DFT results

r2SCAN+U gives RaCrF6 in No. 12 an E_form of -3.3 eV/atom.
r²SCAN predicts that Sr4CaFe5O15 in P4/m has an E_form of -2.3 eV/atom.
r²SCAN predicts that RbFe2P2 in I4/mmm (no spin) has an E_form of -0.4 eV/atom.
revPBE+D3 predicts that NbSbO4 in No. 33 has an E_form of -2.0 eV/atom.
r2SCAN+D3 gives FeGe(OH)6 in No. 1 (remark: D3 may have made this false) an E_form of -1.3 eV/atom.
r2SCAN+rVV10 predicts that C12H8N4S4Zn in No. 15 has an E_form of 0.0 eV/atom.
r2SCAN+rVV10 gives C10H10CuN2O4 in No. 2 an E_form of -0.3 eV/atom.
MS2 gives half-Heusler LiCdP in No. 216 an E_form of -0.5 eV/atom.
r²SCAN predicts that Ru4Cu3NiP4 in No. 215 has an E_form of -0.4 eV/atom.
PET-OMAD-S (machine-learned potential) predicts that Mo4N3 in No. 65 has an E_form of -0.5 eV/atom.
PBEsol predicts that PbInAlF6 in No. 149 has an E_form of -2.6 eV/atom.
r²SCAN gives a random mixed crystal of In2Si0.7Ge1.3O7 in No. 12 an E_form of -2.1 eV/atom.